At the HSE level, ordered In0.25Al0.75Sb (P3m1) (+2% biaxial strain in the (11-20) plane) shows a lowest optical phonon at the zone centre (negative if imaginary) of 36.73 cm⁻¹. At the r²SCAN level, NbSnSb (Fddd) shows a field gradient Vzz (Sb) of -15.2 ×10²¹ V/m², a field gradient's asymmetry (Sb) of 0.71, a quadrupole coupling size (Sb) of 200 MHz and a highest NQR line (Sb) of 55.4 MHz. According to r2SCAN+rVV10, K2TiBr4Cl2 (I4/mmm) has a volume of 28.5 Å³ per atom. At the r²SCAN level, Nb6PdAu (Cmmm) shows a resistivity times mean free path along worst axis of 10.5 ×10⁻¹⁶ Ω m². According to r²SCAN, ScCo3Ge2 (C2/m) has a volume of 14.0 Å³ per atom. At the r²SCAN level, the (100) surface of CsAlCl4 (Pnma) (17.5 Å film) shows a surface ionization energy of 7.21 eV. According to r²SCAN, Ir3AuZn4 (I4/mmm) has a field gradient Vzz (Zn) of -2.01 ×10²¹ V/m², a field gradient's asymmetry (Zn) of 0.60, a quadrupole coupling size (Zn) of 5.94 MHz and a highest NQR line (Zn) of 1.68 MHz. At the PET-OMat-S (machine-learned potential) level, InGa2Sc3N6 (Amm2) shows a lowest optical phonon at the zone centre (negative if imaginary) of -163.8 cm⁻¹. At the r2SCAN+rVV10 level, FrBi5S8 (C2/m) shows an energy above hull of 22 meV/atom, a density of 6.28 g/cm³ and a formation energy with spin-orbit coupling of -0.457 eV/atom. According to r2SCAN shifted to the HSE06 gap with spin–orbit coupling, K3LaBi2S6 (C2/m) has a refractive index at long wavelengths of 2.59, an electronic permittivity of 6.71, a refractive index at 589 nm of 2.92, a birefringence at long wavelengths of 0.232, a birefringence at 589 nm of 0.368 and an onset of direct absorption at 1 per μm of 2.56 eV. At the MACE-MPA-0 (machine-learned potential) level, Ba2Mg2SiGe (Pmc21) shows a bulk modulus of 35 GPa. At the HSE level, O on Sb's site in Al2SbAs (P-4m2) shows a zero phonon line (electron capture at charge 0) of 1.03 eV. According to r²SCAN, the (110) surface of Pd2PtCu (Cmmm) has a surface energy of 1.63 J/m². At the r2SCAN+rVV10 level, P-3m1 La2O2Se(01-11) on Pmn21 Cu3PSe4(010) shows a work of separation of 0.50 J/m², a shortest distance across of 2.40 Å and an interface dipole of -0.65 eV. At the r2SCAN+U level, Li2NiP2O7 (P21) shows a Neel temperature of 7.3 K, a mean field temperature of 11 K, a Curie Weiss temperature of -10 K, a magnon bandwidth of 3.0 meV, a fastest magnon speed of 1.7 km/s and a slowest magnon speed of 0.58 km/s. According to r2SCAN shifted to the HSE06 gap, K2Pt(CN)6 (P-31m) has a refractive index at long wavelengths of 1.56, an electronic permittivity of 2.44, a refractive index at 589 nm of 1.58, a birefringence at long wavelengths of 0.008, a birefringence at 589 nm of 0.009 and a Abbe number of 45. Measurements on K2Pt(CN)6 (phase not stated) find a refractive index of 1.491 (single crystal, least principal value).